r2SCAN+rVV10 shifted to the HSE06 gap run on Cl6InNpSn (P-31c) finished: energy at which direct absorption first reaches 1 per micrometre = 4.23 eV, calculated excess of the optical onset over the energy gap = 0.77 eV, energy at which direct absorption first reaches 10 per micrometre = 4.78 eV, direct absorption coefficient at 589 nm = 0.00 per μm, ideal PCE at 0.5 μm absorber thickness (direct transitions only) = 0.4 %